First-principles data

formula  space group  functional  result
Na2MgRh2O6  C2/m  r²SCAN  intraband plasma frequency 0.47 eV; Fermi velocity v_F (rms) 1.00 ×10⁵ m/s; product of resistivity and mean free path 252 ×10⁻¹⁶ Ω m²; plasma frequency along the direction where it is lowest 0.02 eV; largest intraband plasma frequency 0.67 eV; ρλ product along the best axis 131 ×10⁻¹⁶ Ω m²
YCo4Ga  F-43m  r²SCAN  intraband plasma frequency 3.85 eV; Fermi velocity v_F (rms) 2.57 ×10⁵ m/s; product of resistivity and mean free path 9.74 ×10⁻¹⁶ Ω m²; current spin polarization 16 %
CoNi5Ga2  Pbam  r²SCAN  intraband plasma frequency 3.41 eV; Fermi velocity v_F (rms) 2.96 ×10⁵ m/s; product of resistivity and mean free path 15.1 ×10⁻¹⁶ Ω m²; plasma frequency along the direction where it is lowest 3.21 eV; largest intraband plasma frequency 3.54 eV; ρλ product along the best axis 13.2 ×10⁻¹⁶ Ω m²
Y4RhTe3  P2/c  r²SCAN+rVV10  intraband plasma frequency 1.71 eV; Fermi velocity v_F (rms) 2.38 ×10⁵ m/s; product of resistivity and mean free path 42.0 ×10⁻¹⁶ Ω m²; plasma frequency along the direction where it is lowest 1.47 eV; largest intraband plasma frequency 1.93 eV; ρλ product along the best axis 33.2 ×10⁻¹⁶ Ω m²
Au7Sb  C2/m  r²SCAN  intraband plasma frequency 5.92 eV; Fermi velocity v_F (rms) 9.33 ×10⁵ m/s; product of resistivity and mean free path 13.7 ×10⁻¹⁶ Ω m²; plasma frequency along the direction where it is lowest 5.75 eV; largest intraband plasma frequency 6.09 eV; ρλ product along the best axis 13.1 ×10⁻¹⁶ Ω m²
SrAg6Ga4  P-6m2  r²SCAN  intraband plasma frequency 5.47 eV; Fermi velocity v_F (rms) 7.96 ×10⁵ m/s; product of resistivity and mean free path 14.1 ×10⁻¹⁶ Ω m²; plasma frequency along the direction where it is lowest 5.00 eV; largest intraband plasma frequency 6.32 eV; ρλ product along the best axis 11.1 ×10⁻¹⁶ Ω m²
Pd5PtAl6  Immm  r²SCAN  intraband plasma frequency 7.19 eV; Fermi velocity v_F (rms) 9.83 ×10⁵ m/s; product of resistivity and mean free path 9.71 ×10⁻¹⁶ Ω m²; plasma frequency along the direction where it is lowest 6.92 eV; largest intraband plasma frequency 7.48 eV; ρλ product along the best axis 9.07 ×10⁻¹⁶ Ω m²
Y5Ir4Si10  P4/mbm  r²SCAN  intraband plasma frequency 2.87 eV; Fermi velocity v_F (rms) 3.96 ×10⁵ m/s; product of resistivity and mean free path 25.3 ×10⁻¹⁶ Ω m²; plasma frequency along the direction where it is lowest 2.02 eV; largest intraband plasma frequency 4.07 eV; ρλ product along the best axis 13.3 ×10⁻¹⁶ Ω m²
Sr6SnGe2  Immm  r²SCAN  intraband plasma frequency 1.99 eV; Fermi velocity v_F (rms) 6.15 ×10⁵ m/s; product of resistivity and mean free path 84.2 ×10⁻¹⁶ Ω m²; plasma frequency along the direction where it is lowest 0.82 eV; largest intraband plasma frequency 3.18 eV; ρλ product along the best axis 37.8 ×10⁻¹⁶ Ω m²
La4Pt3Ga  Pmm2  r²SCAN  intraband plasma frequency 3.27 eV; Fermi velocity v_F (rms) 3.68 ×10⁵ m/s; product of resistivity and mean free path 19.0 ×10⁻¹⁶ Ω m²; plasma frequency along the direction where it is lowest 2.27 eV; largest intraband plasma frequency 3.82 eV; ρλ product along the best axis 14.5 ×10⁻¹⁶ Ω m²
TiCu4Au  F-43m  r²SCAN  intraband plasma frequency 3.62 eV; Fermi velocity v_F (rms) 2.86 ×10⁵ m/s; product of resistivity and mean free path 11.2 ×10⁻¹⁶ Ω m²
Y2IrSi  P21/m  r²SCAN  intraband plasma frequency 3.03 eV; Fermi velocity v_F (rms) 3.59 ×10⁵ m/s; product of resistivity and mean free path 20.3 ×10⁻¹⁶ Ω m²; plasma frequency along the direction where it is lowest 2.44 eV; largest intraband plasma frequency 3.75 eV; ρλ product along the best axis 13.7 ×10⁻¹⁶ Ω m²
LaPt5Sb  R-3  r²SCAN  intraband plasma frequency 1.75 eV; Fermi velocity v_F (rms) 2.37 ×10⁵ m/s; product of resistivity and mean free path 41.6 ×10⁻¹⁶ Ω m²; plasma frequency along the direction where it is lowest 1.72 eV; largest intraband plasma frequency 1.77 eV; ρλ product along the best axis 41.0 ×10⁻¹⁶ Ω m²
Sc3ZnGa2  P-3m1  r²SCAN  intraband plasma frequency 3.06 eV; Fermi velocity v_F (rms) 3.55 ×10⁵ m/s; product of resistivity and mean free path 21.5 ×10⁻¹⁶ Ω m²; plasma frequency along the direction where it is lowest 2.95 eV; largest intraband plasma frequency 3.26 eV; ρλ product along the best axis 20.1 ×10⁻¹⁶ Ω m²
SrMnNb2N4  Cmcm  r²SCAN  intraband plasma frequency 1.09 eV; Fermi velocity v_F (rms) 2.60 ×10⁵ m/s; product of resistivity and mean free path 126 ×10⁻¹⁶ Ω m²; plasma frequency along the direction where it is lowest 0.44 eV; largest intraband plasma frequency 1.73 eV; ρλ product along the best axis 55.8 ×10⁻¹⁶ Ω m²
MgPtSi  Pnma  r²SCAN  intraband plasma frequency 4.77 eV; Fermi velocity v_F (rms) 7.15 ×10⁵ m/s; product of resistivity and mean free path 16.7 ×10⁻¹⁶ Ω m²; plasma frequency along the direction where it is lowest 3.03 eV; largest intraband plasma frequency 5.87 eV; ρλ product along the best axis 11.5 ×10⁻¹⁶ Ω m²
ZrNi5Al4  P4/mmm  r²SCAN  intraband plasma frequency 6.03 eV; Fermi velocity v_F (rms) 5.56 ×10⁵ m/s; product of resistivity and mean free path 8.07 ×10⁻¹⁶ Ω m²; plasma frequency along the direction where it is lowest 4.68 eV; largest intraband plasma frequency 6.61 eV; ρλ product along the best axis 6.86 ×10⁻¹⁶ Ω m²
Sc2Ni9Al  P4/mmm  r²SCAN  intraband plasma frequency 3.22 eV; Fermi velocity v_F (rms) 2.63 ×10⁵ m/s; product of resistivity and mean free path 15.7 ×10⁻¹⁶ Ω m²; plasma frequency along the direction where it is lowest 2.85 eV; largest intraband plasma frequency 3.39 eV; ρλ product along the best axis 14.2 ×10⁻¹⁶ Ω m²
Ti3Ni2Zn3  P-62m  r²SCAN  intraband plasma frequency 3.68 eV; Fermi velocity v_F (rms) 3.21 ×10⁵ m/s; product of resistivity and mean free path 11.9 ×10⁻¹⁶ Ω m²; plasma frequency along the direction where it is lowest 2.80 eV; largest intraband plasma frequency 4.99 eV; ρλ product along the best axis 6.90 ×10⁻¹⁶ Ω m²
CoPt2Zn8  Immm  r²SCAN  intraband plasma frequency 3.73 eV; Fermi velocity v_F (rms) 4.94 ×10⁵ m/s; product of resistivity and mean free path 19.9 ×10⁻¹⁶ Ω m²; plasma frequency along the direction where it is lowest 3.33 eV; largest intraband plasma frequency 3.99 eV; ρλ product along the best axis 18.4 ×10⁻¹⁶ Ω m²
Mg3Ni4In2  P-3m1  r²SCAN  intraband plasma frequency 5.32 eV; Fermi velocity v_F (rms) 5.50 ×10⁵ m/s; product of resistivity and mean free path 10.1 ×10⁻¹⁶ Ω m²; plasma frequency along the direction where it is lowest 4.59 eV; largest intraband plasma frequency 5.65 eV; ρλ product along the best axis 9.19 ×10⁻¹⁶ Ω m²
ScPd3Sn2  Cmmm  r²SCAN  intraband plasma frequency 4.24 eV; Fermi velocity v_F (rms) 5.54 ×10⁵ m/s; product of resistivity and mean free path 16.9 ×10⁻¹⁶ Ω m²; plasma frequency along the direction where it is lowest 3.31 eV; largest intraband plasma frequency 4.77 eV; ρλ product along the best axis 13.2 ×10⁻¹⁶ Ω m²
WMnIr6  P4/mmm  r²SCAN  intraband plasma frequency 5.37 eV; Fermi velocity v_F (rms) 5.30 ×10⁵ m/s; product of resistivity and mean free path 10.1 ×10⁻¹⁶ Ω m²; plasma frequency along the direction where it is lowest 4.76 eV; largest intraband plasma frequency 5.65 eV; ρλ product along the best axis 9.25 ×10⁻¹⁶ Ω m²
VB3  Amm2  r²SCAN  intraband plasma frequency 4.07 eV; Fermi velocity v_F (rms) 3.93 ×10⁵ m/s; product of resistivity and mean free path 12.4 ×10⁻¹⁶ Ω m²; plasma frequency along the direction where it is lowest 3.31 eV; largest intraband plasma frequency 4.58 eV; ρλ product along the best axis 9.79 ×10⁻¹⁶ Ω m²